Computed values

Crystal & Space group & Case & expt. & Functional & Result \\
\hline
hexagonal Ag$_{6}$ZnSi & P$\bar{6}$m2 & - & - & r2SCAN, quasi-harmonic to first order, at constant pressure, with the electrons' part, if any & r2SCAN-calculated heat capacity Cp at room temperature 210.4 J/(mol K) \\
Ba3SrIn4 & P4/mmm & - & - & r2SCAN meta-GGA & energy above the ground-state hull 41 meV per atom; cohesion energy 2.72 eV/atom; density of states at the Fermi energy 0.11 per eV per atom; bare Sommerfeld coefficient 2.16 mJ/(mol K²); theoretical density 5.25 g/cc \\
cubic TaRu$_{2}$In & Fm$\bar{3}$m & - & - & PBEsol+DMFT & Sommerfeld coefficient γ 0.796 mJ/(mol K²) \\
Ta6Cu8Be15 & Fm-3m & - & - & r2SCAN meta-GGA & energy above the ground-state hull 0.0 meV per atom; cohesion energy 4.92 eV/atom; density of states at the Fermi energy 0.19 per eV per atom; bare Sommerfeld coefficient 13.1 mJ/(mol K²); theoretical density 9.22 g/cc; E$_{form}$ (SOC) -0.233 eV/atom \\
trigonal YTc$_{2}$O$_{8}$ & P$\bar{3}$m1 & - & - & r2SCAN+rVV10 & energy above the ground-state hull 18 meV per atom; cohesion energy 5.72 eV/atom; density of states at the Fermi energy 0.44 per eV per atom; bare Sommerfeld coefficient 11.6 mJ/(mol K²); theoretical density 4.19 g/cc \\
alpha-NbPd$_{3}$ & - & - & - & r2SCAN meta-GGA & molar heat capacity at constant volume at 50 K 29.2 J/(mol K); molar heat capacity at constant volume at 100 K 68.4 J/(mol K); molar heat capacity at constant volume at 200 K 90.4 J/(mol K); molar heat capacity at constant volume at 298 K 95.2 J/(mol K); molar heat capacity at constant volume at 600 K 98.8 J/(mol K); molar heat capacity at constant volume at 1000 K 99.2 J/(mol K) \\
tetragonal AgCuTeO(100) slab & P4/nmm & slab thickness = 5.6 Å & - & PBEsol+DMFT & Sommerfeld coefficient γ 21.856 mJ/(mol K²) \\
orthorhombic iron monoaluminide (FeAl) & Imma & - & - & PBEsol+DMFT & Sommerfeld coefficient γ 24.12 mJ/(mol K²) \\
hexagonal chromium mononitride (CrN) & P$\bar{6}$m2 & - & CrN (B1, Fm-3m): density = 6.1 g/cm³ (X-ray density); CrN (rock-salt, Fm-3m): cohesive energy = 5.15 eV per atom & r2SCAN meta-GGA & energy above the ground-state hull 333 meV per atom; cohesion energy 4.67 eV/atom; density of states at the Fermi energy 0.37 per eV per atom; bare Sommerfeld coefficient 1.72 mJ/(mol K²); theoretical density 6.46 g/cc \\
tetragonal BiCrWO$_{6}$ & P4$_{2}$nm & - & - & r2SCAN+U & vibrational contribution to the entropy at 50 K 15.3 J/(mol K); vibrational contribution to the entropy at 100 K 49.5 J/(mol K); vibrational contribution to the entropy at 200 K 122.4 J/(mol K); vibrational contribution to the entropy at 298 K 184.5 J/(mol K); vibrational contribution to the entropy at 600 K 319.5 J/(mol K); vibrational contribution to the entropy at 1000 K 429.3 J/(mol K) \\
tetragonal RhIr$_{2}$ & P4/mmm & - & - & r2SCAN meta-GGA & energy above the ground-state hull 13 meV per atom; cohesion energy 6.58 eV/atom; density of states at the Fermi energy 0.98 per eV per atom; bare Sommerfeld coefficient 6.90 mJ/(mol K²); theoretical density 19.22 g/cc; E$_{form}$ (SOC) -0.024 eV/atom \\
monoclinic HfZrTaNbSn$_{2}$ & C2 & - & - & PBEsol+DMFT & Sommerfeld coefficient γ 6.672 mJ/(mol K²) \\
orthorhombic TiTaMo$_{4}$ & Cmmm & - & - & r2SCAN meta-GGA & energy above the ground-state hull 0.0 meV per atom; cohesion energy 6.03 eV/atom; density of states at the Fermi energy 0.52 per eV per atom; bare Sommerfeld coefficient 7.44 mJ/(mol K²); theoretical density 10.6 g/cc; E$_{form}$ (SOC) -0.174 eV/atom \\
trigonal ScIr$_{2}$O$_{6}$ & P$\bar{3}$1m & - & - & r2SCAN meta-GGA & energy above the ground-state hull 110 meV per atom; cohesion energy 5.52 eV/atom; density of states at the Fermi energy 0.45 per eV per atom; bare Sommerfeld coefficient 9.63 mJ/(mol K²); theoretical density 8.56 g/cc; E$_{form}$ (SOC) -1.626 eV/atom \\
orthorhombic Ti$_{4}$CrMoCo$_{2}$ & Pmma & m/n superlattice, m = 2, n = 2 & - & PBEsol+DMFT & Sommerfeld coefficient γ 26.720 mJ/(mol K²) \\
hexagonal YGa$_{2}$ & P6/mmm & element: Ga & - & r2SCAN, harmonic & r2SCAN ratio of the top to the bottom of the first phonon gap (1 if gapless) 1; phonon zero-point energy computed with the r2SCAN functional 27.5 meV per atom; r2SCAN vibrational entropy at 298 K 110.4 J/(mol K); gallium phonon band centre ω$_{av}$ (r2SCAN) 159 cm⁻¹; Ga-sublattice mean force constant at the r2SCAN level 131 N/m; single-axis r.m.s. atomic displacement √⟨u²⟩ of Ga at T = 0 K (r2SCAN meta-GGA) 0.0454 Å \\